Calculated properties

With r2SCAN+U, we obtain for CaCuTeO5 in C2/c a calculated lowest direct bandgap of 1.96 eV and a calculated fundamental gap including spin–orbit effects of 1.86 eV.
Calculations on C10H8CdCl2N2 in #50 with HSE06 hybrid DFT yield a calculated lowest direct bandgap of 4.24 eV and a calculated fundamental gap including spin–orbit effects of 3.93 eV.
With HSE06 hybrid DFT, we obtain for ordered Mg0.25Hg0.5Zn0.25Se in #82 a calculated lowest direct bandgap of 1.35 eV.
With HSE06 hybrid DFT, we obtain for PuNa3Br6 in #146 a calculated lowest direct bandgap of 3.53 eV.
Calculations on C5H3BrO2 in #14 with r2SCAN+rVV10 yield a calculated lowest direct bandgap of 2.77 eV.
With HSE06 hybrid DFT, we obtain for InBiNa2Te4 in #10 a calculated lowest direct bandgap of 0.97 eV, a calculated fundamental gap including spin–orbit effects of 0.49 eV and a calculated smallest direct gap including spin–orbit coupling (SOC) of 0.78 eV.
As measured, CaCl2 (Pnnm) has a band gap of 10.5 eV (single crystal, XPS and quantum yield). Calculations on orthorhombic calcium dichloride in #58 with HSE06 hybrid DFT yield a calculated lowest direct bandgap of 7.03 eV.
Calculations on BiRa2RbO5 in #71 with HSE06 hybrid DFT yield a calculated lowest direct bandgap of 2.68 eV, a calculated fundamental gap including spin–orbit effects of 2.59 eV and a calculated smallest direct gap including spin–orbit coupling (SOC) of 2.66 eV.